Simulation summary

Crystal; Symmetry; Theory; Band gap Eg including spin-orbit coupling (r2SCAN) [eV]
Rb3Li3As2; R-3m; r2SCAN + SOC; 1.34
triclinic BiAuCl₆; No. 2; r2SCAN + SOC; 1.84
rhombohedral YAg₃S₃; No. 148; r2SCAN + SOC; 1.71
SrMgUO5; C2/c; r2SCAN + SOC; 2.06